At the Boltzmann equation in r²SCAN, with O's mass set to 79 level, olivine Mg2O4Si (temperature: 300, mass of: O, mass: 79.0) shows a share of κ_lat due to interband phonon tunnelling at 300 K (r2SCAN, Boltzmann equation, mass substitution on one element) of 5.32 %, a r2SCAN BTE 4ph share of heat-carrying phonon scattering at T = 300 K with mass substitution on one element of 4.5 %, a phonon mean free path at 50% cumulative lattice thermal conductivity at 300 K (BTE, r2SCAN, one element's mass changed) of 35.5 nm, a lattice thermal conductivity along the a axis at 300 K from the Boltzmann transport equation in r2SCAN with the atomic mass of one element changed of 4.11 W/m-K, a κL along b at 300 K (r2SCAN, phonon BTE, modified mass for one element) of 6.80 W/m-K and a phonon thermal conductivity in the c direction at 300 K from the BTE with r2SCAN force constants and one element assigned a different mass of 8.93 W/m-K.